DFT results

[HSE06 hybrid DFT] Cu2CdGeSeTe3 (Cm), (010) surface, 4.3 Å film: mean nearest-neighbour distance = 2.463 Å, vertical distance between the film's topmost and bottommost nuclei = 4.232 Å, shortest nearest-neighbor distance = 2.343 Å
[r2SCAN+rVV10 with HSE06 band edges] P63/mmc Mg(10-10) on P21/m Bi2In4S9(101) (remark: this method failed a lab check: a barrier's change between two metals on one substrate): electron barrier height = -0.21 eV, hole barrier height = 2.51 eV
[r2SCAN meta-GGA] tetragonal Sc6MgIn (P4/mmm), (101) face, outermost layer a half-occupied layer of ScMg, subsurface 2 Sc: surface energy γ̄ (mean of top and bottom surfaces) = 1.35 J m⁻², tensile surface stress averaged over both faces and all in-plane directions = 1.2 N/m
[r2SCAN+rVV10 with HSE06 band edges] CdSnAsP (I212121), P vacancy, in the growth that favours it most: charge-state 0 formation energy (EF at the VB maximum) = 1.52 eV, charge-state -1 formation energy (EF at the VB maximum) = 1.88 eV
[r2SCAN meta-GGA] monoclinic Y2PtAg (P21/m): reflectance at a wavelength of 450 nm = 44 %, reflectance at a wavelength of 550 nm = 49 %, reflectance at a wavelength of 633 nm = 54 %, reflectance at a wavelength of 650 nm = 57 %
[r2SCAN meta-GGA] tetragonal ScTiP (P4/nmm): ε2 at 3 eV excluding the intraband (Drude) term = 13, ε2 at 5 eV excluding the intraband (Drude) term = 6.6
[r2SCAN+rVV10] monoclinic C10H8CdCl2I2N2 (P21/c): per-atom electron population of the occupied N(2p) states = 3.6, VBM-referenced center of mass of the occupied N 2p partial DOS = -4.91 eV, per-atom electron population of the occupied H(1s) states = 0.7, VBM-referenced center of mass of the occupied H 1s partial DOS = -6.71 eV, per-atom electron population of the occupied Cd(4d) states = 10, VBM-referenced center of mass of the occupied Cd 4d partial DOS = -7.58 eV
[r2SCAN+rVV10] tetragonal CePuAs2 (P4/mmm): N(EF) with SOC = 0.61 per eV per atom
[r2SCAN meta-GGA] monoclinic Ca3Pd2As4 (C2/m): ΔHf = -1.00 eV atom⁻¹
[r2SCAN+rVV10] amorphous Al52Hf32Si16 oxynitride with 10% N (remark: a learned potential made the glass): harmonic specific heat at 500 K = 0.549 kJ/(kg K), harmonic specific heat at 600 K = 0.576 kJ/(kg K)
[r2SCAN+rVV10] monoclinic PdVSe4 (Cm): Pugh's ratio B/G = 2.22, longitudinal sound velocity = 3.13 km s⁻¹, vt = 1.66 km s⁻¹, average elastic wave velocity vm = 1.86 km s⁻¹, θD = 199 K, minimal lattice thermal conductivity (k_min) = 0.47 W/(m K)
[r2SCAN meta-GGA] La2Rh4PdSb3 (P-4m2): G = 30.1 GPa, elastic modulus = 83.8 GPa, ν = 0.39, theoretical density = 9.20 g/cc, B = 126 GPa, universal elastic anisotropy (AU) = 0.92
[r2SCAN meta-GGA] tetragonal Mg4CdS5 (I-4m2), at 300 K: phonon thermal conductivity in the a direction inside one 100 nm grain = 9.8 W/(m K), lattice contribution to the thermal conductivity along b within one grain of size 100 nm = 9.8 W/(m K), single-grain lattice thermal conductivity κl (c axis, 100 nm grain) = 1.8 W/(m K)
[r2SCAN+rVV10] glassy (SnO2)0.731(ZrO2)0.194(In2O3)0.075 (remark: a learned potential made the glass): density (d) = 6.390 g/cc, Young's modulus E = 132.248 GPa, cation coordination number (mean) = 6.000, avg. bond length = 2.092 Å, E_form = -2.099 eV atom⁻¹
[r2SCAN shifted to the HSE06 gap] monoclinic silver selenite (P21/c): photon energy hν at the 1 per micron onset of direct absorption = 3.98 eV, calculated blueshift of the absorption onset from the bandgap = 0.64 eV, photon energy hν at the 10 per micron onset of direct absorption = 4.41 eV, α at 589 nm (direct transitions only) = 0.00 per μm, theoretical maximum power conversion efficiency of a 0.5 μm thick solar cell from direct absorption = 0.2 %
[r2SCAN+rVV10] P63/mmc MnAs(10-10) on Fm-3m NaCl(100): minimum atom–atom distance between film and substrate = 3.12 Å, interface dipole potential step ΔV = 0.316 eV